Calculated properties

With linear response in r²SCAN, we obtain for SnP [I4mm] an electron-phonon coupling constant λ (r2SCAN) of 0.37.